First-principles data

Crystal  Symmetry  Functional  Magnetic moment [μB per formula unit]
rhombohedral Al₆CrO₁₂  R3̄  r²SCAN+rVV10  0.00